Computed values

r2SCAN+U predicts that silver nickel palladium oxide (AgNiPdO4) (Imma, No. 74) has a bulk modulus of 150 GPa.